Computed values

TlPu2I6 (thallium plutonium iodide) [P-31m, #162]
functional: r2SCAN+rVV10
energy above hull: 21 meV/atom
cohesive energy: 3.32 eV/atom
density: 5.90 g/cm³
formation energy with spin-orbit coupling: -1.183 eV/atom

FrSm(SeO4)2 [P-3, #147]
functional: r2SCAN
remark: 4f levels left out
energy above hull: 0.0 meV/atom
density: 4.47 g/cm³
formation energy with spin-orbit coupling: -1.665 eV/atom

AlAsBr6 [C2/m, #12]
functional: r2SCAN+rVV10
energy above hull: 3 meV/atom
cohesive energy: 2.82 eV/atom
density: 3.77 g/cm³

In2VCl5 (indium vanadium chloride) [Imm2, #44]
functional: r2SCAN+U+rVV10
energy above hull: 168 meV/atom
density: 3.21 g/cm³

SrLaSi4N7 [P6_3mc, #186]
functional: r2SCAN
energy above hull: 115 meV/atom
cohesive energy: 5.80 eV/atom
density: 4.41 g/cm³

C9H14Cl6N2O4 [P2_1, #4]
functional: r2SCAN+rVV10
energy above hull: 232 meV/atom
cohesive energy: 4.18 eV/atom
density: 1.77 g/cm³

SrTbCuSe3 (strontium terbium copper selenide) [Cmcm, #63]
functional: r2SCAN
remark: 4f levels left out
energy above hull: 0.0 meV/atom
density: 6.15 g/cm³

NpN2 (neptunium nitride) [Fm-3m, #225]
functional: r2SCAN
energy above hull: 154 meV/atom
cohesive energy: 5.79 eV/atom
density: 12.3 g/cm³
formation energy with spin-orbit coupling: -1.226 eV/atom

Ca3(BO3)2 [P-1, #2]
functional: r2SCAN
energy above hull: 59 meV/atom
cohesive energy: 6.33 eV/atom
density: 3.09 g/cm³
experiment: Ca3(BO3)2 (takedaite, R-3c): density = 3.1 g/cm³ (measured specific gravity)

CuPdP2O7 [C2, #5]
functional: r2SCAN
energy above hull: 37 meV/atom
cohesive energy: 4.85 eV/atom
density: 4.33 g/cm³

TiHTeI [R3m, #160]
functional: r2SCAN+rVV10
energy above hull: 34 meV/atom
cohesive energy: 3.47 eV/atom
density: 6.06 g/cm³
formation energy with spin-orbit coupling: -0.659 eV/atom

K3TmV2O8 [P-3m1]
functional: r2SCAN
remark: 4f levels left out
energy above hull: 0.0 meV/atom
density: 3.83 g/cm³

K2BaPuF8 [I-4m2]
functional: r2SCAN+U
energy above hull: 1 meV/atom
density: 4.84 g/cm³

CsCdAsO4 [P21/m]
functional: r2SCAN
energy above hull: 23 meV/atom
cohesive energy: 3.90 eV/atom
density: 5.02 g/cm³

C10H22Br2N4O2 [P-1, #2]
functional: r2SCAN+rVV10
energy above hull: 116 meV/atom
cohesive energy: 4.24 eV/atom
density: 1.85 g/cm³

Na3Sc2TiTe6 (sodium scandium titanium telluride) [C2/m, #12]
functional: r2SCAN+rVV10
energy above hull: 9 meV/atom
cohesive energy: 3.90 eV/atom
density: 4.82 g/cm³
formation energy with spin-orbit coupling: -1.249 eV/atom